Simulation summary

## Mg5Bi2Sb8 [I4122], temperature: 900, bands: hse06, carriers: electrons, doping: 19
strained cells' levels (r2SCAN, without spin-orbit coupling) results
electrons' deformation potential: 2.4 eV